Computed values

compound & space group & theory & remark & result \\
\hline
SrMgSi & Pnma, #62 & r2SCAN+SOC & The undoped crystal's own electrons and holes change the coefficient by 10 μV/K or more up to 10¹⁸ per cm³ at 300 K, up to 10¹⁹ at 600 K and up to 10²⁰ at 900 K, and the second set's often at heavier doping and lower temperature too. Those values, of which some even have their sign reversed, hang on the gap, and on giving electrons and holes the same relaxation time. r2SCAN usually makes a gap too narrow. HSE06 gives these bands a gap of 0.35 eV & Seebeck coefficient along a at zero doping and T = 300 K 283 μV K⁻¹; Seebeck coefficient along a at zero doping and T = 600 K 108 μV K⁻¹; Seebeck coefficient along a at zero doping and T = 900 K 43 μV K⁻¹; intrinsic b-axis thermopower at room temperature -342 μV K⁻¹; intrinsic b-axis thermopower at 600 K -210 μV K⁻¹; intrinsic b-axis thermopower at 900 K -150 μV K⁻¹ \\
Ta$_{3}$B$_{2}$ & P4/mbm, #127 & r2SCAN+SOC & The undoped crystal's own electrons and holes change the coefficient by 10 μV/K or more up to 10²¹ per cm³ at 300 K, up to 10²¹ at 600 K and up to 10²¹ at 900 K, and the second set's often at heavier doping and lower temperature too. Those values hang on the overlap, and on giving electrons and holes the same relaxation time. r2SCAN can close a real gap & Seebeck coefficient at zero doping and T = 300 K 5 μV K⁻¹; Seebeck coefficient at zero doping and T = 600 K 10 μV K⁻¹; Seebeck coefficient at zero doping and T = 900 K 15 μV K⁻¹ \\